Calculated properties

Q: What does MACE-MPA-0 (machine-learned potential) give for Sr₄As₂ClBr (space group P1)?
A: The unit-cell volume is 793.0 Å³ and the number of atoms in the cell is 24.

Q: What does DFT-PBEsol give for La₂Gd₂ON₃ (space group Pm)?
A: The unit-cell volume (Z = 1) is 128.9 Å³.

Task: estimate the DFT-r2SCAN result for TaTiSrKN₄ (space group P4/nmm).
Answer: unit-cell volume (Z = 2) 249.9 Å³

Q: What does GFN1-xTB (tight binding) give for Al₅As₄P (space group I4̄)?
A: The unit-cell volume (20 atoms) is 431.4 Å³ and the volume per atom is 21.57 Å³.

Q: What does vdW-DF3-opt2 give for hcp Re (space group P6₃/mmc)?
A: The unit-cell volume is 29.50 Å³ and the number of atoms in the cell is 2.

Q: What does r2SCAN+rVV10 give for MgBa₂H₆ (space group R3̄m)?
A: The unit-cell volume (hexagonal axes, Z = 6) is 762.5 Å³.

Task: estimate the DFT-r2SCAN result for GaFeAs₂ (space group I4̄2d).
Answer: unit-cell volume 353.8 Å³ and number of formula units Z 4

Q: What does CHGNet 0.3.0 (machine-learned potential) give for rhombohedral FeF3 (space group R-3c) (remark: not the ground state)?
A: The unit-cell volume (hexagonal axes) is 324.7 Å³ and the number of formula units Z is 6.

Q: What does DFT (LDA) give for B4PSb3 (space group R3m)?
A: The unit-cell volume (hexagonal axes, 24 atoms) is 381.9 Å³.

Task: estimate the DFT-r2SCAN result for GaAl₃Ag₄Te₈ (space group Cm).
Answer: unit-cell volume (32 atoms) 992.4 Å³

Task: estimate the DFT-r2SCAN result for Fe₃YSr₂O₈ (space group P4/mmm).
Answer: unit-cell volume (14 atoms) 172.9 Å³

Task: estimate the vdW-DF3-opt2 result for B20 ReSi.
Answer: unit-cell volume (8 atoms) 109.5 Å³ and volume per atom 13.69 Å³

Task: estimate the DFT-r2SCAN result for Ir₃Ta₂MgSb₃ (space group Cc).
Answer: unit-cell volume (Z = 4) 718.9 Å³ and volume per atom 19.97 Å³

Q: What does HSE06+D3 give for I-Cu2WS4 (space group I-42m)?
A: The unit-cell volume is 282.0 Å³ and the number of formula units Z is 2.

Task: estimate the r2SCAN+rVV10 result for SnCs₂Se₃ (space group C2/m).
Answer: unit-cell volume 943.0 Å³ and number of atoms in the cell 24

Task: estimate the DFT-PBE result for AlGaHf₂ (space group Cmmm).
Answer: unit-cell volume 149.0 Å³ and number of formula units Z 2

Task: estimate the HSEsol result for chalcopyrite AlCuTe₂.
Answer: unit-cell volume (16 atoms) 429.1 Å³

Q: What does DFT-r2SCAN give for W₅V₃ (space group Im3̄m)?
A: The unit-cell volume (16 atoms) is 237.3 Å³.

Task: estimate the DFT-r2SCAN result for Ti8N5 (space group P-4m2).
Answer: unit-cell volume (Z = 1) 150.0 Å³

Task: estimate the DFT-PBEsol result for Ni₂CoRuFe₃ (space group Amm2).
Answer: unit-cell volume (28 atoms) 317.3 Å³ and volume per atom 11.33 Å³

Q: What does r2SCAN+D3(BJ) give for Mo₂NbHfS₈ (space group P6̄m2)?
A: The unit-cell volume is 230.5 Å³ and the number of formula units Z is 1.

Q: What does AM05 give for chalcopyrite CdGeAs₂?
A: The unit-cell volume is 401.9 Å³ and the number of formula units Z is 4.

Q: What does DFT-r2SCAN give for Ga₂Ag₂Se₃S (space group Fmm2)?
A: The unit-cell volume is 680.2 Å³, the number of formula units Z is 4 and the volume per atom is 21.26 Å³.

Q: What does DFT-HSE06 give for AgLa₂LiO₂Te₂ (space group P4̄m2)?
A: The unit-cell volume is 175.1 Å³ and the number of formula units Z is 1.

Q: What does MACE-MPA-0 (machine-learned potential) give for NiNbSi (space group P6̄2m)?
A: The unit-cell volume is 122.8 Å³ and the number of atoms in the cell is 9.

Task: estimate the DFT-r2SCAN result for MgCa₃O (space group Pm3̄m).
Answer: unit-cell volume 122.0 Å³, number of formula units Z 1 and volume per atom 24.39 Å³

Task: estimate the r2SCAN+SOC result for AlIn₃AsP₃ (space group Pmm2).
Answer: unit-cell volume 199.5 Å³ and number of formula units Z 1

Task: estimate the DFT-PBEsol result for NiPtCo₂Fe₆ (space group P4mm).
Answer: unit-cell volume (Z = 1) 115.5 Å³

Task: estimate the DFT-r2SCAN result for As₂O₅ (space group P4₁2₁2).
Answer: unit-cell volume (Z = 4) 344.4 Å³

Q: What does PET-OMAD-S (machine-learned potential) give for In8PN3As4 (space group R3m)?
A: The unit-cell volume (hexagonal axes) is 1089 Å³ and the number of formula units Z is 3.

Q: What does PBEsol+D3 give for InRbO₂ (space group R3̄m)?
A: The unit-cell volume (hexagonal axes) is 182.8 Å³, the number of formula units Z is 3 and the volume per atom is 15.23 Å³.

Q: What does AM05 give for hcp Al (space group P63/mmc)?
A: The unit-cell volume (2 atoms) is 32.37 Å³.